r²SCAN + spin-orbit coupling predicts that p-type transport in BaSrMgP2 (Cmc2_1, orthorhombic) has a max. power factor/τ (T = 300 K) of 5.5 ×10¹⁰ W/(m K² s), a max. power factor/τ (T = 600 K) of 16 ×10¹⁰ W/(m K² s) and a max. power factor/τ (T = 900 K) of 26 ×10¹⁰ W/(m K² s).

r²SCAN + spin-orbit coupling gives p-type transport in Ag2ZrTe3 (C2/m, monoclinic) (remark: The undoped crystal's own electrons and holes change the coefficient by 10 μV/K or more up to 10¹⁹ per cm³ at 600 K and up to 10²⁰ at 900 K, and the second set's often at heavier doping and lower temperature too. Those values hang on the gap, and on giving electrons and holes the same relaxation time. r2SCAN usually makes a gap too narrow) a largest ratio of power factor to scattering time at 300 K with a thermopower of at least 100 μV/K in magnitude of 6.7 ×10¹⁰ W/(m K² s).

r²SCAN + spin-orbit coupling predicts that holes in RhBi2 (P-1) (remark: The undoped crystal's own electrons and holes change the coefficient by 10 μV/K or more up to 10²¹ per cm³ at 300 K, up to 10²¹ at 600 K and up to 10²¹ at 900 K, and the second set's often at heavier doping and lower temperature too. Those values hang on the overlap, and on giving electrons and holes the same relaxation time. HSE06 gives these bands no gap) has a max. power factor/τ (T = 300 K) of 2.5 ×10¹⁰ W/(m K² s), a max. power factor/τ (T = 600 K) of 5.3 ×10¹⁰ W/(m K² s) and a max. power factor/τ (T = 900 K) of 5.5 ×10¹⁰ W/(m K² s).

HSE06 + spin-orbit coupling predicts that p-type transport in Sr2ScAlS5 (Cmc2_1, orthorhombic) has a max. power factor/τ (T = 300 K) of 5.9 ×10¹⁰ W/(m K² s), a max. power factor/τ (T = 600 K) of 15 ×10¹⁰ W/(m K² s) and a max. power factor/τ (T = 900 K) of 24 ×10¹⁰ W/(m K² s).

r²SCAN + spin-orbit coupling gives electrons in NbS4 (C2/c) (remark: The undoped crystal's own electrons and holes change the coefficient by 10 μV/K or more up to 10¹⁸ per cm³ at 900 K, and the second set's often at heavier doping and lower temperature too. Those values hang on the gap, and on giving electrons and holes the same relaxation time. r2SCAN usually makes a gap too narrow) a max. power factor/τ (T = 300 K) of 13 ×10¹⁰ W/(m K² s), a max. power factor/τ (T = 600 K) of 31 ×10¹⁰ W/(m K² s) and a max. power factor/τ (T = 900 K) of 41 ×10¹⁰ W/(m K² s).

r²SCAN + spin-orbit coupling predicts that electrons in Mg2InSbN4 (Pmn21) has a max. power factor/τ (T = 300 K) of 1.7 ×10¹⁰ W/(m K² s), a max. power factor/τ (T = 600 K) of 4.6 ×10¹⁰ W/(m K² s) and a max. power factor/τ (T = 900 K) of 8.2 ×10¹⁰ W/(m K² s).

r²SCAN + spin-orbit coupling predicts that electrons in Ag2HgSnS4 (Pmn21) (remark: The undoped crystal's own electrons and holes change the coefficient by 10 μV/K or more up to 10¹⁸ per cm³ at 600 K and up to 10¹⁹ at 900 K, and the second set's often at heavier doping and lower temperature too. Those values hang on the gap, and on giving electrons and holes the same relaxation time. r2SCAN usually makes a gap too narrow. HSE06 gives these bands a gap of 1.04 eV) has a max. power factor/τ (T = 300 K) of 1.1 ×10¹⁰ W/(m K² s), a max. power factor/τ (T = 600 K) of 3.2 ×10¹⁰ W/(m K² s) and a max. power factor/τ (T = 900 K) of 5.9 ×10¹⁰ W/(m K² s).

r²SCAN + spin-orbit coupling predicts that holes in Sr2CaS3 (P-3m1) has a largest ratio of power factor to scattering time at 300 K with a thermopower of at least 100 μV/K in magnitude of 9.4 ×10¹⁰ W/(m K² s).

r²SCAN + spin-orbit coupling predicts that mobile electrons in Sn4Te3Se (Cmmm, orthorhombic) (remark: The undoped crystal's own electrons and holes change the coefficient by 10 μV/K or more up to 10¹⁹ per cm³ at 300 K, up to 10²⁰ at 600 K and up to 10²⁰ at 900 K, and the second set's often at heavier doping and lower temperature too. Those values, of which some even have their sign reversed, hang on the overlap, and on giving electrons and holes the same relaxation time. r2SCAN can close a real gap. HSE06 gives these bands no gap) has a max. power factor/τ (T = 300 K) of 19 ×10¹⁰ W/(m K² s), a max. power factor/τ (T = 600 K) of 70 ×10¹⁰ W/(m K² s) and a max. power factor/τ (T = 900 K) of 130 ×10¹⁰ W/(m K² s).

r²SCAN + spin-orbit coupling predicts that electrons in Pd5GaAs (P4/mmm) (remark: The undoped crystal's own electrons and holes change the coefficient by 10 μV/K or more up to 10²¹ per cm³ at 300 K, up to 10²¹ at 600 K and up to 10²¹ at 900 K, and the second set's often at heavier doping and lower temperature too. Those values, of which some even have their sign reversed, hang on the overlap, and on giving electrons and holes the same relaxation time. r2SCAN can close a real gap) has a max. power factor/τ (T = 300 K) of 0.093 ×10¹⁰ W/(m K² s), a max. power factor/τ (T = 600 K) of 0.10 ×10¹⁰ W/(m K² s) and a max. power factor/τ (T = 900 K) of 0.15 ×10¹⁰ W/(m K² s).

HSE06 + spin-orbit coupling predicts that mobile electrons in orthorhombic CaZrO3 has a largest ratio of power factor to scattering time at 300 K with a thermopower of at least 100 μV/K in magnitude of 6.3 ×10¹⁰ W/(m K² s).

r²SCAN + spin-orbit coupling predicts that mobile electrons in TiS (P-6m2, hexagonal) (remark: The undoped crystal's own electrons and holes change the coefficient by 10 μV/K or more up to 10²¹ per cm³ at 300 K, up to 10²¹ at 600 K and up to 10²¹ at 900 K, and the second set's often at heavier doping and lower temperature too. Those values, of which some even have their sign reversed, hang on the overlap, and on giving electrons and holes the same relaxation time. r2SCAN can close a real gap. HSE06 gives these bands no gap) has a max. power factor/τ (T = 300 K) of 0.042 ×10¹⁰ W/(m K² s), a max. power factor/τ (T = 600 K) of 0.78 ×10¹⁰ W/(m K² s) and a max. power factor/τ (T = 900 K) of 2.3 ×10¹⁰ W/(m K² s).

r²SCAN + spin-orbit coupling predicts that mobile electrons in RbScO2 (R-3m, rhombohedral) has a max. power factor/τ (T = 300 K) of 12 ×10¹⁰ W/(m K² s), a max. power factor/τ (T = 600 K) of 32 ×10¹⁰ W/(m K² s) and a max. power factor/τ (T = 900 K) of 57 ×10¹⁰ W/(m K² s).

r²SCAN + spin-orbit coupling predicts that holes in Ba2ZnBi2 (Ibam) (remark: The undoped crystal's own electrons and holes change the coefficient by 10 μV/K or more up to 10²⁰ per cm³ at 300 K, up to 10²⁰ at 600 K and up to 10²⁰ at 900 K, and the second set's often at heavier doping and lower temperature too. Those values hang on the overlap, and on giving electrons and holes the same relaxation time. r2SCAN can close a real gap. HSE06 gives these bands no gap) has a max. power factor/τ (T = 300 K) of 3.0 ×10¹⁰ W/(m K² s), a max. power factor/τ (T = 600 K) of 9.0 ×10¹⁰ W/(m K² s) and a max. power factor/τ (T = 900 K) of 15 ×10¹⁰ W/(m K² s).

r²SCAN + spin-orbit coupling gives p-type transport in Cd2SnGeP4 (I-4, tetragonal) (remark: The undoped crystal's own electrons and holes change the coefficient by 10 μV/K or more up to 10¹⁸ per cm³ at 900 K, and the second set's often at heavier doping and lower temperature too. Those values hang on the gap, and on giving electrons and holes the same relaxation time. r2SCAN usually makes a gap too narrow. HSE06 gives these bands a gap of 1.44 eV) a largest ratio of power factor to scattering time at 300 K with a thermopower of at least 100 μV/K in magnitude of 12 ×10¹⁰ W/(m K² s).

r²SCAN + spin-orbit coupling predicts that p-type transport in CsCl-type FeSi (remark: The undoped crystal's own electrons and holes change the coefficient by 10 μV/K or more up to 10²¹ per cm³ at 300 K, up to 10²¹ at 600 K and up to 10²¹ at 900 K, and the second set's often at heavier doping and lower temperature too. Those values hang on the overlap, and on giving electrons and holes the same relaxation time) has a max. power factor/τ (T = 300 K) of 8.1 ×10¹⁰ W/(m K² s), a max. power factor/τ (T = 600 K) of 18 ×10¹⁰ W/(m K² s) and a max. power factor/τ (T = 900 K) of 21 ×10¹⁰ W/(m K² s).